1. Al9Fe2Mg in P6/mmm: r²SCAN formation energy relative to the convex hull 60 meV per atom, E_coh 3.71 eV atom⁻¹, N(EF) 0.31 per eV per atom, bare linear specific-heat coefficient γb 8.6 mJ/(mol K²), mass per unit volume 3.28 g/cm³